Formula  Symmetry  System  Theory  Result
rhombohedral ordered Cd0.4Zn0.6S0.8Se0.2  R3m, no. 160  -  DFT-PBEsol  softest optical mode frequency at q = 0 (negative if unstable) 33.00 1/cm
hcp elemental cadmium  -  under 1 GPa  DFT (LDA)  softest optical mode frequency at q = 0 (negative if unstable) 46.20 1/cm
C (carbon)  -  two-dimensional crystal, -2% in-plane uniaxial strain perpendicular to the shortest lattice vector  PET-MAD-S 1.6 (machine-learned potential)  softest optical mode frequency at q = 0 (negative if unstable) 801.7 1/cm
tetragonal ordered Ga0.25Al0.75N  P-4m2, no. 115  -  PET-OMAD-S (machine-learned potential)  softest optical mode frequency at q = 0 (negative if unstable) 177.2 1/cm
hcp technetium  -  -  CHGNet 0.3.0 (machine-learned potential)  softest optical mode frequency at q = 0 (negative if unstable) -33.98 1/cm
tetragonal RuIr  P4/mmm, no. 123  keeping the NbIr lattice  PET-OMAD-S (machine-learned potential)  softest optical mode frequency at q = 0 (negative if unstable) 83.71 1/cm
fluorite-type cobalt disilicide  -  under 10 GPa  DFT-PBEsol  softest optical mode frequency at q = 0 (negative if unstable) 372.1 1/cm; electron-phonon mass enhancement parameter λ 0.350; conduction-electron mean free path at 300 K 12.23 nm
ZnHgSeTe  R3m  -  Stillinger-Weber (force field)  softest optical mode frequency at q = 0 (negative if unstable) 57.66 1/cm
rhombohedral PbHgO2  R-3m, no. 166  -  DFT-PBEsol  softest optical mode frequency at q = 0 (negative if unstable) 41.07 1/cm
rock-salt PbTe  Fm-3m  +0.75% biaxial strain in the (001) plane  DFT-PBEsol  softest optical mode frequency at q = 0 (negative if unstable) 33.82 1/cm
trigonal GaInBP3  P3m1, no. 156  -  DFT-PBEsol  softest optical mode frequency at q = 0 (negative if unstable) 55.68 1/cm; lattice thermal conductivity (κ_xx + κ_yy + κ_zz)/3 at 300 K 9.158 W/mK; lattice thermal conductivity κ_⊥ (normal to c) at 300 K 9.274 W/mK; c-axis phonon thermal conductivity κ_ph at T = 300 K 8.926 W/mK; isotopically pure lattice thermal conductivity κ_pure at 300 K, averaged over x, y and z 9.271 W/mK
pyrite-type magnesium ditelluride  -  -  DFT-PBEsol  softest optical mode frequency at q = 0 (negative if unstable) 52.87 1/cm; lattice thermal conductivity (κ_xx + κ_yy + κ_zz)/3 at 300 K 3.159 W/mK; isotopically pure lattice thermal conductivity κ_pure at 300 K, averaged over x, y and z 3.379 W/mK
trigonal In2AlN2As  P3m1, no. 156  -  PBE+D3  softest optical mode frequency at q = 0 (negative if unstable) 33.97 1/cm
tetragonal BaAu2S2  I4/mmm, no. 139  -  DFT-PBEsol  softest optical mode frequency at q = 0 (negative if unstable) -118.7 1/cm
rhombohedral Hf2CO  R-3m, no. 166  -  DFT-PBEsol  softest optical mode frequency at q = 0 (negative if unstable) 136.9 1/cm; phonon resistivity ρ_ph perpendicular to c at T = 300 K 13.50 μΩ·cm; c-axis resistivity due to electron-phonon scattering at 300 K 38.77 μΩ·cm; electron-phonon mass enhancement parameter λ 0.522; conduction-electron mean free path at 300 K 7.356 nm
Cd2PbS3  I-4m2  -  DFT-PBEsol  softest optical mode frequency at q = 0 (negative if unstable) 19.69 1/cm